Calculated properties

crystal & space group & theory & TD-DFT optical penetration depth δ$_{p}$ at λ = 30.4 nm [nm] & TD-DFT optical penetration depth δ$_{p}$ at λ = 58.4 nm [nm] & R(30.4 nm) from TDDFT [%] & R(58.4 nm) from TDDFT [%] \\
\hline
tetragonal Ru$_{2}$Si$_{3}$ & P-4c2, #116 & r²SCAN & 27.2 & 10.8 & 0.70 & 27.3 \\